crystal & method & remark & conduction offset (film less substrate) [eV] \\
\hline
F-43m ZnS(100) on F-43m AlP(100), fit 2 & HSE06 & this method missed its lab check & 0.88 \\
tetragonal cadmium germanium arsenide (101)/tetragonal silver aluminum selenide (101), coincidence cell 2 & r²SCAN+rVV10 & this method missed its lab check & -1.22 \\
I-42d CuGaS2(110) on F-43m AlP(110) & r²SCAN+rVV10 with HSE06 band edges & this method missed its lab check & 0.20 \\
I-42d CuInSe2(110) on F-43m BeTe(110) & r²SCAN+rVV10 with dielectric-dependent hybrid r²SCAN band edges & this method missed its lab check & -1.91 \\